Computed values

barium vanadium bismuth oxide BaVBiO6 (P312); MS1; conduction-band effective mass: 0.53 m0
thallium bismuth sulfide TlBiS2 (R3m); TM; conduction-band effective mass: 0.18 m0
C12H10O2 (P2_1/c); r²SCAN+rVV10; conduction-band effective mass: 2.60 m0
SrTl2Se2O8 (R-3m); HSE; conduction-band effective mass: 1.13 m0
sodium promethium yttrium selenide Na3Pm2YSe6 (C2/m); r²SCAN+rVV10; conduction-band effective mass: 0.50 m0
Mg3BAsO3 (P6_3/mmc); r²SCAN; conduction-band effective mass: 0.15 m0
zinc scandium indium selenide Zn3ScInSe6 (R3); vdW-DF2; conduction-band effective mass: 0.20 m0
Sr4AsI5 (C2/m); rev-vdW-DF2 (remark: doubtful); conduction-band effective mass: 0.47 m0
LiGdSeS (R3m); r²SCAN; conduction-band effective mass: 0.58 m0
lithium magnesium thorium telluride Li2MgThTe4 (P2/m); r²SCAN; conduction-band effective mass: 0.58 m0
strontium yttrium fluoride SrY2F8 (C2/m); GGA-PBEsol; conduction-band effective mass: 0.86 m0
Ge6HfSe8 (R-3); rev-vdW-DF2; conduction-band effective mass: 0.41 m0
FrSm(SeO4)2 (P-3); r²SCAN; conduction-band effective mass: 0.59 m0
Tl3Tm2SbS6 (C2/m); r²SCAN+rVV10; conduction-band effective mass: 0.27 m0
bismuth indium oxide BiInO4 (P2/c), carriers: electrons; HSE06 with spin-orbit coupling where it matters, over all directions; conduction-band effective mass: 0.17 m0
magnesium manganese selenide Mg4MnSe5 (C2/m); r²SCAN; conduction-band effective mass: 0.33 m0